{"formula": "chalcopyrite LiGaSe2", "xc": "r2SCAN", "ρ_calc [g/cc]": 4.17, "energy relative to competing phases [meV atom⁻¹]": -83, "cohesion energy [eV/atom]": 3.43, "measured": "LiGaSe2 (Pna21): density = 4.24 g/cm³ (single crystal, calculated from X-ray cell)"}
{"formula": "NaYLuF7", "sg": "Amm2", "xc": "HSE06+BSE", "remark": "doubtful", "binding energy Eb of the lowest-energy direct exciton [eV]": 3.393, "spectral position of the lowest-energy bright exciton [eV]": 5.177, "n_BSE(589 nm)": 1.515}
{"formula": "ErPdCu4", "sg": "F-43m", "xc": "r2SCAN", "C11 [GPa]": 205, "C12 [GPa]": 104, "C44 [GPa]": 45.9}
{"formula": "NbRh2Hg", "sg": "I4/mmm", "case": "+2% biaxial strain in the (001) plane", "xc": "HSE06", "density of electronic states g(E) within roughly 0.2 eV on either side of the Fermi level [states/eV per atom]": 0.337, "mean Fermi velocity ⟨vF⟩ [10⁵ m/s]": 6.368, "E_strain [meV atom⁻¹]": 8.169, "average in-plane stress (tensile positive) [GPa]": 3.934}